Simulation summary

crystal  space group  case  functional  remark  result
SnTiNb2S8  Cm  sheet, 2 layers  HSE06+D3(BJ)  -  density of states within about 0.2 eV of the Fermi level 0.264 states/eV per atom
BaIr₂Sn₂(100) surface  I4/mmm  6.7 Å film  DFT-PBEsol  -  density of states within about 0.2 eV of the Fermi level 0.590 states/eV per atom
IrRh2Ga3  P4/mmm  -  DFT-PBEsol  -  density of states within about 0.2 eV of the Fermi level 0.381 states/eV per atom; shear modulus (Hill average) 68.80 GPa; Young's modulus (Hill average) 187.1 GPa; elastic constant C11 304.2 GPa; elastic constant C12 181.3 GPa; elastic constant C13 184.1 GPa
SnGe₂  P-3m1  -0.5% biaxial strain in the (0001) plane  HSE12  -  density of states within about 0.2 eV of the Fermi level 0.015 states/eV per atom; energy relative to the unstrained cell 0.600 meV/atom; mean in-plane stress, positive in tension -0.743 GPa
NiPt3Se4  Fmmm  -  SCAN  -  density of states within about 0.2 eV of the Fermi level 0.227 states/eV per atom
Si₂CGe  Cm  -  DFT-PBEsol  -  density of states within about 0.2 eV of the Fermi level 0.262 states/eV per atom; mean Fermi velocity 5.919 10⁵ m/s
Ba₂Ta₂Se₂OF₂  I4/mmm  -  PBEsol+SOC  -  density of states within about 0.2 eV of the Fermi level 0.409 states/eV per atom
FeCo₃Pd₂  P2/m  on the lattice of FeCo3Ni2  optB86b-vdW  -  density of states within about 0.2 eV of the Fermi level 1.053 states/eV per atom; spin polarisation near the Fermi level -43.21 %; largest spin moment on one atom 2.359 μB
Sr₂IrRhN₂  Pmmm  -  DFT-PBEsol  -  density of states within about 0.2 eV of the Fermi level 0.355 states/eV per atom; shear modulus (Hill average) 55.94 GPa; Young's modulus (Hill average) 144.3 GPa; Drude plasma energy (mean over directions) 5.301 eV; resistivity times mean free path, ρλ (mean over directions) 13.57 10⁻¹⁶ Ω m²; Poisson's ratio (Hill average) 0.290
FeIr₂Rh(100) surface  I4/mmm  3.8 Å film  DFT-PBEsol  -  density of states within about 0.2 eV of the Fermi level 1.409 states/eV per atom; spin polarisation near the Fermi level -6.62 %; largest spin moment on one atom 2.646 μB
InMg₅  P4/mmm  -  LAK  -  density of states within about 0.2 eV of the Fermi level 0.379 states/eV per atom
TaAuCo  P6₃/mmc  -  DFT-PBEsol  doubtful  density of states within about 0.2 eV of the Fermi level 0.767 states/eV per atom